DFT results

crystal  symmetry  case  theory  remark  result
Tl₂SnS₂  P2₁/c  -  r2SCAN+rVV10  -  field gradient Vzz (Sn) -15.3 ×10²¹ V/m²; field gradient's asymmetry (Sn) 0.08
Ca₂YAu  P4mm  -  r²SCAN  -  states at the Fermi level per eV per atom of its element (Ca 3d) 0.49; states at the Fermi level per eV per atom of its element (Y 4d) 0.93; states at the Fermi level per eV per atom of its element (Au 5d) 0.079
Gd₁₆Ir₄In₄O  F-43m  -  r²SCAN  -  states at the Fermi level per eV per atom of its element (Gd 5d) 0.64; states at the Fermi level per eV per atom of its element (Gd 4f) 0.033; states at the Fermi level per eV per atom of its element (Ir 5d) 0.18; states at the Fermi level per eV per atom of its element (In 5s) 0.024; states at the Fermi level per eV per atom of its element (In 5p) 0.47; states at the Fermi level per eV per atom of its element (O 2p) 0.034
CsV5Se8  C2/m  (20-1) surface  r²SCAN  -  adsorption energy of H by r2SCAN 0.66 eV
Pd₂PtCu₅  I4/mmm  -  r²SCAN  -  interband ε2 (0.5 eV) 28; interband ε2 (0.75 eV) 36; interband ε2 (1 eV) 45; interband ε2 (1.25 eV) 32; interband ε2 (1.5 eV) 26; interband ε2 (2 eV) 18
ReRuP  Pnma  -  r²SCAN  -  density 13.33 g/cm³; energy above competing phases 76 meV/atom; cohesive energy 6.09 eV/atom; states at Fermi level 0.18 per eV per atom
Fe₂PdAl₃  P-3m1  -  HSE  -  bulk modulus 188 GPa
Sn₃Ge₂C  I-4m2  -2% uniaxial deformation along [001]  DFT-LDA  -  density of states within about 0.2 eV of the Fermi level 0.151 states/eV per atom; energy relative to the unstrained cell 2.102 meV/atom; uniaxial stress, positive in tension -1.381 GPa
TiMoTe₄  Pm  -  r2SCAN+D4  -  largest atomic moment 0.87 μB; magnetisation 0.00 T; size of the spin polarisation at Fermi level 0.00 %; lead of parallel spins over the best other order -34 meV per magnetic atom
Cd₄SeO₃  Cm  -  r²SCAN  -  density 6.826 g/cm³; mean distance to the nearest neighbour 2.257 Å; lattice constant a 12.30 Å; lattice constant b 3.928 Å; lattice constant c 6.208 Å; β of the conventional cell 110.7 °
Ag₂BaGeCl₆  R3  -  r2SCAN+rVV10+SOC  -  mean electron effective mass 1.05 m_e
PtTiS₄  P2/m  -  HSE  -  computed band gap 1.19 eV
zinc-blende InAs  F-43m  H on As's site, in the growth that favours it most  r2SCAN+rVV10 with HSE06 band edges  further charges may be stable  formation energy with Fermi level in mid gap 2.44 eV
Bi₁₂GaO₂₀  I23  -  r²SCAN  -  bulk modulus 60 GPa
Na₂GeBr₄  Pbam  -  r2SCAN+rVV10  -  mean Bader charge (Na) 0.88 e; mean Bader charge (Ge) 1.02 e; mean Bader charge (Br) -0.70 e
MnCo4Ga3  R-3m  Ge substituting for Ga (14-fold site), 1 in 12  GGA-PBEsol  -  substitution energy 0.03 eV
YMg₄Ga₂  P4₂/mnm  -  r²SCAN  -  states at the Fermi level per eV per atom of its element (Y 4d) 1.00; states at the Fermi level per eV per atom of its element (Ga 4s) 0.038; states at the Fermi level per eV per atom of its element (Ga 4p) 0.54
Ni4GeSi3  P21/m  -  r²SCAN  -  colour CIELAB (L*) 77; colour CIELAB (a*) -2; colour CIELAB (b*) 5; colour CIELAB (C*) 5
Zr₄N₃  C2/m  -  r²SCAN  -  vibrational free energy (50 K) 59 meV/atom; vibrational free energy (100 K) 57 meV/atom; vibrational free energy (200 K) 48 meV/atom; vibrational free energy (298 K) 31 meV/atom; vibrational free energy (600 K) -59 meV/atom; vibrational free energy (1000 K) -236 meV/atom
ordered Ba₀.₄Ca₀.₆AlSi  P-6m2  -  r²SCAN  -  bulk modulus 56 GPa
CeOsSi  P4/nmm  -  the free ion's multiplets  -  free f ion's effective moment at 300 K 2.6 μB
CaLa2ZrO6  R3  on the lattice of CaY2ZrO6  HSE06+BSE  doubtful  binding energy of the lowest direct exciton 0.815 eV; energy of the lowest bright exciton 5.529 eV; refractive index at 589 nm with excitons 2.117
Cs5FeO4  P21/c  -  r2SCAN+U+rVV10 shifted to the HSE06 gap  -  refractive index at 589 nm (at 36° from a) 1.93; refractive index at 589 nm (at 35° from b) 1.93; refractive index at 589 nm (at 21° from c) 1.99
trirutile ZnSb₂O₆  -  -  r²SCAN  without LO-TO splitting  highest zone-center phonon frequency 795 cm-1